[GGA-PBE] NaCr2S4 (C2/m): volume of the unit cell (14 atoms) = 270.5 Å³
[MACE-MPA-0 (machine-learned potential)] TaCrN2 (tantalum chromium nitride) (P-6): volume of the unit cell = 119.4 Å³, number of atoms in the cell = 12